Within r²SCAN, GaTc3O12 (R3c, rhombohedral) is found to have a hull distance of 0.0 meV atom⁻¹, an atomization energy per atom of 5.01 eV per atom and a density of 3.28 g/cm^3. Within RPA@r²SCAN, O1-NiO2 (P-3m1) is found to have an E_f of -0.72 eV per atom. Within r²SCAN shifted to the HSE06 gap, (NH4)2NaAlF6 (Fm-3m) is found to have an absorption threshold for vertical transitions at α = 10 μm⁻¹ of 9.77 eV, a direct absorption coefficient at 589 nm of 0.00 per μm and a η_max of an ideal 0.5 μm thick solar cell (direct transitions only) of 0.0 %. Pd4Pt2Zn (C2/m, monoclinic) was studied in r²SCAN, where its G equals 57.1 GPa, its Young's modulus E equals 157 GPa, its Poisson's ratio equals 0.37, its density equals 14.2 g/cm^3, its incompressibility K equals 201 GPa and its Ranganathan–Ostoja-Starzewski anisotropy index equals 1.2. Within r²SCAN+rVV10, Cs3Ge2S4 (C2/c, monoclinic) is found to have an E_f of -0.93 eV per atom. NaNiInCl6 (P-31c, trigonal) was studied in HSE06, where its calculated direct band gap equals 4.87 eV. Within r²SCAN+rVV10, LaS(100)/hexagonal BN(0001) (remark: this method failed a lab check: work of separation) is found to have an ideal work of separation of 0.392 J/m². Within r²SCAN+rVV10 shifted to the HSE06 gap, Rb3Ce2ScSe6 (C2/m, monoclinic) is found to have an absorption threshold for vertical transitions at α = 1 μm⁻¹ of 3.18 eV, a calculated offset of the absorption onset above the band gap of 0.39 eV, an absorption threshold for vertical transitions at α = 10 μm⁻¹ of 5.02 eV, a direct absorption coefficient at 589 nm of 0.00 per μm and a η_max of an ideal 0.5 μm thick solar cell (direct transitions only) of 2.0 %.